Calculated properties

| compound | symmetry | system | method | result | measured |
|---|---|---|---|---|---|
| boron triiodide | P6<sub>3</sub>/mmc, #194 | - | r2SCAN+D4 | crystallographic density D<sub>x</sub> 3.04 g/cm³; energy above the convex hull of competing phases 71 meV/atom | BI3 (P63/m): density 3.96 g/cm³ (298 K) |
| Be<sub>3</sub>Si<sub>2</sub>B<sub>2</sub>O<sub>10</sub> | Pbcn, #60 | - | r2SCAN | crystallographic density D<sub>x</sub> 2.85 g/cm³; energy above the convex hull of competing phases 75 meV/atom; atomization energy per atom 6.42 eV per atom | - |
| Ra<sub>2</sub>Ca(O<sub>2</sub>)<sub>3</sub> | C2/c, #15 | - | r2SCAN+rVV10 | atomic volume 15.9 Å3/atom | - |
| sodium platinum hydride Na<sub>2</sub>PtH<sub>4</sub> | I4/mmm, #139 | +2% equibiaxial strain in (001), other strain components zero | r2SCAN | E<sub>strain</sub> 2.032 meV/atom; mean in-plane stress σ<sub>∥</sub> (positive = tensile) 1.220 GPa | - |
| dinickel silicide | Pnma, #62 | - | r2SCAN, from the Fermi surface | mean plasma frequency 4.38 eV | plasma energy 2.4 eV (optical) |
| Ga<sub>6</sub>Te<sub>7</sub>I<sub>4</sub> | Imm2, #44 | - | r2SCAN | crystallographic density D<sub>x</sub> 3.86 g/cm³; energy above the convex hull of competing phases 23 meV/atom; atomization energy per atom 2.69 eV per atom | - |
| La-Au-Al compound LaAuAl | Pnma, #62 | - | r2SCAN | formation energy -0.80 eV per atom | - |
| Sr-Sn compound SrSn | Cmcm, #63 | - | PBEsol | θ<sub>D</sub> from the mean sound velocity 215.8 K | - |